Q: What does HSE06 hybrid DFT give for Cd on Ga's site next to Fe on Ga's site in wurtzite GaN (space group P63mc) (remark: another spin is within 0.1 eV)?
A: The total magnetization for charge state q = +1 is 3 Bohr magnetons.